First-principles data

| Compound | Space group | Method | Remark | Total spin moment per formula unit [μB] |
|---|---|---|---|---|
| BaSO4 | Pnma | r2SCAN+rVV10 | - | 0.00 |
| LaCoAl2 | Cmcm | DFT (PBE) | - | 0.00 |
| monoclinic Cr5Te8 | - | HSE06 hybrid DFT | - | 14.74 |
| Li3In2Se4F | R-3m | r2SCAN meta-GGA | - | 0.00 |
| CdSb2Se | P63/mmc | r2SCAN+rVV10 | - | 0.00 |
| Sr2BeTiO5 | Imma | r2SCAN meta-GGA | - | 0.00 |
| Ge2TaSe4 | P-3m1 | r2SCAN+rVV10 | the magnetic order is undecided | 0.80 |
| RbKMnAl4O9 | Cm | r2SCAN+U | - | 0.00 |
| Sr2PtAs2 | C2/m | r2SCAN meta-GGA | - | 0.00 |
| IrF3 | R-3c | r2SCAN+rVV10 | - | 0.00 |
| LaSiSb | Cmcm | r2SCAN meta-GGA | - | 0.00 |
| SrNi2V2O8 | R-3 | r2SCAN+U | - | 0.00 |
| rock salt DySb | - | r2SCAN meta-GGA | 4f moments left out | 0.00 |
| CuFeO2 | Pnma | HSE06 hybrid DFT | - | 0.00 |
| Cd3ZnSe4 | P-43m | r2SCAN+rVV10 | - | 0.00 |
| Pb2RuBiO6 | P21/c | DFT-LDA | not the ground state | 1.85 |
| V4MoSb4 | I4/m | r2SCAN meta-GGA | - | 0.00 |
| HfCo3Zn2 | P4/mmm | DFT-LDA | - | 0.00 |
| CeScSb | I4/mmm | r2SCAN+rVV10 | - | 2.87 |
| SrCrSnAs2 | R3m | r2SCAN meta-GGA | - | 4.0 |
| ErTlSe2 | R-3m | HSE03 | other calculations of this phase find no net moment | 3.0 |
| SrMgFe2 | I4/mmm | r2SCAN meta-GGA | - | 0.00 |
| Fe3PdP8 | P2/m | r2SCAN meta-GGA | - | 0.99 |
| TiCo | Pm-3m | AM05 | - | 0.39 |
| Ta5Mn3 | P4/mmm | revTPSS | - | 0.00 |
| VMoS2Te2 | P-6m2 | DFT (PBE) | - | 0.50 |
| Ra2IBrF2 | P4/nmm | r2SCAN meta-GGA | - | 0.00 |
| BaSnO2 | P21/c | r2SCAN meta-GGA | - | 0.00 |
| CdGeBi2 | I-42d | r2SCAN meta-GGA | - | 0.00 |
| CuScAlO4 | P2/c | r2SCAN meta-GGA | - | 0.00 |
| Sr2MnFeO6 | R-3m | r2SCAN+U | - | 0.00 |
| CsBe2PuF8 | C2 | r2SCAN+U | - | 5.00 |